Crystal, Space group, Functional, Interband ε2 (3 eV), Interband ε2 (5 eV)
AlGa15Mg4, P4/mmm, DFT (r2SCAN), 6.6, 1.6